Calculations on zinc blende beryllia (carriers: holes) with a thermal average over PBEsol's bands (fitted to HSE06's, with spin-orbit coupling) yield a valence-band conductivity effective mass based on HSE06 bands of 1.628 m0.